compound, space group, theory, remark, result
Ca2TiTaO6, C2/m, r²SCAN+U, -, unit cell volume (20 atoms) 239.4 Å³
CrMo3O12, Pm, rev-vdW-DF2, -, unit-cell volume 200.1 Å³; number of formula units Z 1
ordered Hf0.5Zr0.5SiO4, P-4m2, MACE-MPA-0 (machine-learned potential), -, volume of the unit cell 128.6 Å³; number of atoms in the cell 12; volume per atom 10.72 Å³
Li3Mg4Ga, R-3m, r²SCAN, -, volume of the unit cell (hexagonal axes) 456.0 Å³; number of atoms in the cell 24
Fe2PtPd, Pmm2, EAM (force field), -, unit cell volume (12 atoms) 154.7 Å³
Ba2Sc2(B2O5)(BO3)2, P2_1/c, r²SCAN, -, unit-cell volume 467.0 Å³; number of formula units Z 2
Sr3YScAs4, P4/nmm, r²SCAN, -, cell volume 504.7 Å³; number of atoms in the cell 18; volume per atom 28.04 Å³
Ba2SmInSe5, Cmc2_1, AM05, -, unit cell volume 1076 Å³; number of atoms in the cell 36; volume per atom 29.90 Å³
SrGe2, P-3m1, r²SCAN+D3, -, unit cell volume (Z = 1) 74.67 Å³
YTi2Rh3, P4/mmm, SevenNet-0 (machine-learned potential), -, unit cell volume (6 atoms) 101.2 Å³; volume per atom 16.86 Å³
Ba2LaCu3O7, Pmmm, PBEsol, -, volume of the unit cell 176.8 Å³; number of formula units Z 1; volume per atom 13.60 Å³
SnCuO2, P4mm, PBE+D3(BJ), -, unit-cell volume (Z = 1) 60.36 Å³
WCo5, Cmmm, PBEsol, -, unit cell volume (12 atoms) 131.1 Å³
B2 SnTe, -, HSEsol, -, conventional cell volume (Z = 1) 54.72 Å³; volume per atom 27.36 Å³
Y2AuCuGe2, P3m1, vdW-DF3-opt2, -, unit cell volume (6 atoms) 117.6 Å³
RbSrBi, Pnma, r²SCAN+rVV10, -, volume of the conventional unit cell (12 atoms) 518.4 Å³; volume per atom 43.20 Å³
Cd4SSeTe2, C2/m, LDA, -, unit cell volume 373.5 Å³; number of formula units Z 2; volume per atom 23.34 Å³
Sn(PO4)F, P4/n, r²SCAN, -, volume of the unit cell 165.6 Å³; number of formula units Z 2; volume per atom 11.83 Å³
Sc2FeRh9, P4/mmm, r²SCAN, -, cell volume (12 atoms) 172.3 Å³
Sc6AlInN8, P2, r²SCAN, -, unit cell volume 180.1 Å³; number of atoms in the cell 16
AlSb, P4_2/mnm, PBEsol, -, volume of the conventional unit cell 247.1 Å³; number of formula units Z 4
chalcopyrite AgGaSe2, -, optB86b-vdW, -, unit-cell volume 400.1 Å³; number of formula units Z 4; volume per atom 25.01 Å³
tetragonal spinel CuRh2O4, -, r²SCAN, -, cell volume (Z = 4) 304.6 Å³
FeSb2, I4/mcm, MACE-MPA-0 (machine-learned potential), -, cell volume (12 atoms) 238.6 Å³
CaHfTiPt2, I-4m2, HSE06, -, volume of the unit cell (Z = 2) 214.3 Å³
Heusler Pd2HfGa, -, optB88-vdW, -, unit cell volume 264.3 Å³; number of atoms in the cell 16
ordered In0.75Al0.25Sb0.5As0.5, P3m1, PBEsol, -, unit-cell volume 239.6 Å³; number of atoms in the cell 8
Li8BiSb2, Immm, r²SCAN+rVV10, -, unit cell volume 420.4 Å³; number of formula units Z 2
TaMoS4, Pmmn, r²SCAN+rVV10, -, conventional cell volume (Z = 2) 226.1 Å³
Mg3TaO4, Cmmm, r²SCAN, -, volume of the unit cell 156.9 Å³; number of formula units Z 2; volume per atom 9.807 Å³
CaFeO2, Cmmm, PET-OMat-S (machine-learned potential), not the ground state, volume of the unit cell (8 atoms) 100.8 Å³; volume per atom 12.60 Å³
TiTa, Cmmm, PBEsol, -, cell volume (Z = 2) 68.05 Å³; volume per atom 17.01 Å³